Computed values

Tl2Te3 (Cc) by rVV10 → cell volume (Z = 4) 734.0 Å³
InSb3O6 (R-3) by r2SCAN+rVV10 → cell volume (hexagonal axes) 970.8 Å³, number of formula units Z 6
Pt2Ir2SiGe3 (Pm) by GGA-PBE → cell volume (8 atoms) 127.6 Å³
LaNbO3 (Pm-3m) by SevenNet-l3i5 (machine-learned potential) → cell volume 68.58 Å³, number of atoms in the cell 5